{"compound": "cubic ZnTe", "system": "Te_i, at the defect's most favorable μ limit", "method": "r2SCAN+rVV10 with HSE06 band edges", "formation energy at the VBM for charge state +2 [eV]": 2.52, "formation energy at the VBM for charge state +1 [eV]": 2.41, "formation energy at the VBM for charge state 0 [eV]": 2.76, "formation energy at the VBM for charge state -1 [eV]": 5.79, "formation energy at the VBM for charge state -2 [eV]": 8.27}
{"compound": "CsRbWF6", "space_group": "P-31c", "method": "r2SCAN+U shifted to the HSE06 gap", "calculated excess of the optical onset over the energy gap [eV]": 4.04, "direct absorption edge (α = 10 μm⁻¹) [eV]": 6.45, "optical absorption coefficient for vertical transitions at a wavelength of 589 nm [per μm]": 0.00, "ideal solar cell efficiency for a 0.5 μm thick absorber with direct absorption only [%]": 0.3}
{"compound": "LiB2N2H11", "space_group": "P2_1/c", "method": "DFT-HSE06", "high-frequency dielectric constant ε∞": 2.46, "index of refraction (n)": 1.57, "birefringence δ": 0.023, "electronic zero-frequency reflectivity R(0)": 0.049, "electronic polarisability [Å³ per formula unit]": 9.38}
{"compound": "interface of CdS1−xTex (x = 0.8125) with CdTe on CdTe(001)", "method": "HSE06+SOC", "band offset CBM(CdTe) − CBM(CdS0.1875Te0.8125) [eV]": 0.207, "band offset VBM(CdS0.1875Te0.8125) − VBM(CdTe) [eV]": -0.051, "calculated band gap of CdS0.1875Te0.8125 [eV]": 1.111, "calculated band gap of CdTe [eV]": 1.266}
{"compound": "Li5OsO6", "space_group": "C2/m", "method": "DFT-r2SCAN", "hull distance [meV/atom]": 0.0, "cohesion energy [eV per atom]": 4.61, "volumetric mass density [g/cm^3]": 5.21, "heat of formation with spin-orbit effects included [eV per atom]": -1.858}
{"compound": "CuAl3As2Se2", "space_group": "P-4m2", "system": "F_Se, at the defect's most favorable μ limit", "method": "r2SCAN with HSE06 band edges", "formation energy at the VBM for charge state +1 [eV]": 1.37, "formation energy at the VBM for charge state -1 [eV]": 4.10}
{"compound": "BaLuAgSe3", "space_group": "Cmcm", "method": "r2SCAN+rVV10", "VB1–VB2 splitting [eV]": 0.01}
{"compound": "BiUSe4", "space_group": "C2/m", "method": "r2SCAN+rVV10", "exfoliation energy [meV Å⁻²]": 15.9, "layer exfoliation energy (ΔE_exf) [meV/atom]": 79, "exfoliation energy for a more favorable stacking order [meV Å⁻²]": 16.1}
{"compound": "Co2RuZnN", "space_group": "P4/mmm", "method": "DFT-r2SCAN", "electric field gradient Vzz at Co [×10²¹ V/m²]": -2.38, "EFG asymmetry parameter η at the Co site": 0.03, "Co quadrupolar coupling magnitude [MHz]": 24.2, "position of the highest-frequency peak in the cobalt NQR spectrum [MHz]": 5.19, "electric field gradient Vzz at Ru [×10²¹ V/m²]": 1.80, "EFG asymmetry parameter η at the Ru site": 0.00}
{"compound": "interface of InxAl1−xN (x = 0.125) with GaN on AlN(0001)", "method": "HSE06+SOC", "remark": "this method failed a lab check: barrier for holes", "band offset VBM(In0.125Al0.875N) − VBM(GaN) [eV]": -0.557}
{"compound": "Mg6AuZn", "space_group": "I4/mmm", "system": "(100) face, 9.1 Å slab", "method": "DFT-r2SCAN", "average nearest-neighbour interatomic distance [angstrom]": 2.856, "vertical distance between the film's topmost and bottommost nuclei [angstrom]": 7.443, "shortest interatomic distance [angstrom]": 2.719}
{"compound": "HoIn3", "space_group": "Pm-3m", "system": "(110) surface, ending in half a plane of In over HoIn", "method": "DFT-r2SCAN", "surface energy per unit area [J m⁻²]": 0.87}
{"compound": "Ba6As2NBr3", "space_group": "C2/m", "method": "r2SCAN+rVV10", "conduction-band effective mass at 3° from [101] [mₑ]": 0.52, "conduction-band effective mass along b [mₑ]": 0.62, "me* along [10−1] [mₑ]": 0.70}
{"compound": "Ni2In-type CaH2", "method": "DFT-r2SCAN", "remark": "has imaginary modes; without LO-TO splitting", "highest optical phonon frequency at Γ [1/cm]": 1183}
{"compound": "Nb2V3Si", "space_group": "P6_3/mmc", "method": "DFT-r2SCAN", "ρ × λ (worst axis) [×10⁻¹⁶ Ω m²]": 14.7}
{"compound": "Li2ZnSiSe4", "space_group": "I-4", "method": "MS2", "remark": "doubtful: it includes the strain energy of another functional's geometry", "ΔHf [eV per atom]": -0.88}
{"compound": "RhPdGe", "space_group": "Pnma", "method": "DFT-r2SCAN", "remark": "metallic, and in good metals electrons carry most of the heat", "Pugh ratio (K/G)": 3.79, "longitudinal wave speed cL [km s⁻¹]": 4.76, "transverse elastic wave velocity vt [km s⁻¹]": 2.10, "average sound velocity [km s⁻¹]": 2.37, "θD [K]": 289, "minimum phonon thermal conductivity [W/mK]": 0.83}
{"compound": "Rb2NaAgTiS4", "space_group": "C222", "method": "HLE17", "calculated minimum vertical band gap [eV]": 2.036}
{"compound": "Zr11Ir4Zn9", "space_group": "Cmmm", "method": "DFT-r2SCAN", "zirconium 4d density of states at the Fermi energy per eV per zirconium atom": 0.67, "iridium 5d density of states at the Fermi energy per eV per iridium atom": 0.27, "zinc 3d density of states at the Fermi energy per eV per zinc atom": 0.010}
{"compound": "Zr4Sn", "space_group": "Imma", "method": "DFT-r2SCAN", "zirconium 4d density of states at the Fermi energy per eV per zirconium atom": 0.96, "tin 5s density of states at the Fermi energy per eV per tin atom": 0.023, "tin 5p density of states at the Fermi energy per eV per tin atom": 0.22}
{"compound": "cubic MgSe(100)/cubic GaSb(100) interface", "method": "r2SCAN+rVV10 with HSE06 band edges", "band offset VBM(MgSe) − VBM(GaSb) [eV]": -1.92, "band offset CBM(MgSe) − CBM(GaSb) [eV]": 0.00}
{"compound": "HfZr2S3Se3", "space_group": "R3", "system": "2D form, 1L", "method": "r2SCAN+D3(BJ)", "cleavage energy Ecl [J m⁻²]": 0.34}
{"compound": "AlB4N5", "space_group": "I-4m2", "system": "under biaxial strain of -0.5% in the (100) plane", "method": "DFT-HSE06", "c lattice constant [angstrom]": 19.00, "volumetric mass density [g/cm^3]": 3.542, "average nearest-neighbour interatomic distance [angstrom]": 1.601, "min. N–1NN distance [angstrom]": 1.575, "maximum first-shell bond length around nitrogen [angstrom]": 1.590, "out-of-plane strain normal to (100) [%]": 0.137}
{"compound": "Hf2Ni3Cu4", "space_group": "C2/m", "method": "DFT-r2SCAN", "L*": 80, "redness (a*)": 2, "b*": 4, "chroma in the CIE L*a*b* colour space": 4}